First-principles data

Formula, Space group, Theory, Remark, Result
CuZnCdInS4, I-4, vdW-DF3-opt1, -, unit cell volume (Z = 2) 342.6 Å³
CInTi₂ MAX phase, -, r2SCAN+D4, -, volume of the conventional unit cell (8 atoms) 119.2 Å³; volume per atom 14.90 Å³
rhombohedral AsISr₂, R3̄m, r2SCAN meta-GGA, -, unit cell volume (hexagonal axes) 434.1 Å³; number of atoms in the cell 12; volume per atom 36.18 Å³
monoclinic NbRb₂Se₆Ti, Cm, r2SCAN+rVV10, -, unit-cell volume 552.6 Å³; number of formula units Z 2
rhombohedral AuCu₃S₂, R3̄m, HSE06 hybrid DFT, -, "cell volume V (hexagonal axes, 18 atoms) 388.4 Å³"
Mn3Sc3S8, C2/m, r2SCAN meta-GGA, -, unit cell volume 580.4 Å³; number of atoms in the cell 28; volume per atom 20.73 Å³
tetragonal BaGe₂LaRh₂, P4mm, HSE06 hybrid DFT, doubtful: it relaxed to a cell whose proportions differ from the given one's by over 8%, unit-cell volume (Z = 1) 154.0 Å³
tetragonal MgPt₈, I4/mmm, DFT (PBEsol), -, cell volume 268.5 Å³; number of formula units Z 2
monoclinic Pb₂SSe₇Sn₆, Cm, MACE-MPA-0 (machine-learned potential), -, volume of the unit cell (32 atoms) 921.3 Å³; volume per atom 28.79 Å³
monoclinic Ba₂H₂I₂OS, Cm, rev-vdW-DF2, -, cell volume 419.2 Å³; number of formula units Z 2
hexagonal Al₃Ni₂W₃, P6̄2m, DFT (PBEsol), -, unit-cell volume (Z = 1) 114.4 Å³; volume per atom 14.30 Å³
orthorhombic Ba₅Bi₃O, Fmmm, HSE06 hybrid DFT, -, unit cell volume (Z = 8) 2822 Å³
rhombohedral FeGa₂Te₅, R3̄m, r2SCAN+rVV10, -, volume of the unit cell (hexagonal axes) 628.8 Å³; number of atoms in the cell 24
tetragonal AgAuTa₃, I4mm, EAM (force field), doubtful: it relaxed to a cell whose proportions differ from the given one's by over 8%, volume of the unit cell (Z = 2) 182.4 Å³
orthorhombic SiSn, Imm2, PET-MAD-S 1.6 (machine-learned potential), -, conventional cell volume 325.4 Å³; number of atoms in the cell 12
cubic Laves phase PuRu₂, -, DFT (PBEsol), -, unit-cell volume 404.4 Å³; number of atoms in the cell 24
double perovskite CoLa₂O₆Ru, -, PBE+U, -, volume of the conventional unit cell (Z = 2) 253.6 Å³; volume per atom 12.68 Å³
MnCo2Ge, Fm-3m, DFT-LDA, -, unit cell volume 175.1 Å³; number of atoms in the cell 16
trigonal MoN₂Zr, P3m1, PET-OMat-S (machine-learned potential), -, unit cell volume (Z = 3) 133.1 Å³
monoclinic AlCuO₆Sn₂, C2/m, r2SCAN+rVV10, -, cell volume V 702.0 Å³; number of atoms in the cell 60
orthorhombic Ag₂GeMgS₄, Aem2, MACE-MPA-0+D3(BJ) (machine-learned potential), -, conventional cell volume (Z = 4) 704.9 Å³
triclinic Bi₂₄Sb₇Te₄₈V, P1, r2SCAN+rVV10, -, unit cell volume (80 atoms) 2842 Å³
trigonal Br₆CdCsSc, P312, PET-MAD-S 1.6 (machine-learned potential), -, unit-cell volume (Z = 1) 348.7 Å³
rhombohedral F₆SnZn, R3̄, r2SCAN+U, -, unit cell volume (hexagonal axes) 318.7 Å³; number of formula units Z 3
tetragonal AgCuTi₄Zr₆, I4/mmm, SOGGA, -, conventional cell volume (Z = 2) 454.3 Å³
monoclinic CdO₈W₂Zn, P2, DFT (PBEsol), -, cell volume 141.4 Å³; number of formula units Z 1; volume per atom 11.79 Å³
tetragonal PdTi₂, P4/nmm, vdW-DF-cx, -, volume of the unit cell (Z = 2) 94.84 Å³
MgO, Fm-3m, DFT (PBEsol), -, unit cell volume (8 atoms) 74.60 Å³; volume per atom 9.325 Å³
Nb3Rh, Pm-3n, PET-OMAD-S (machine-learned potential), -, cell volume 133.4 Å³; number of atoms in the cell 8; volume per atom 16.68 Å³
hexagonal Co₅Si, P6̄2m, DFT (PBEsol), -, conventional cell volume (Z = 1) 61.71 Å³
TiTaAlC, P-6m2, DFT (PBEsol), -, unit-cell volume (8 atoms) 110.7 Å³
cubic NW, F4̄3m, DFT (PBEsol), -, unit cell volume 99.10 Å³; number of formula units Z 4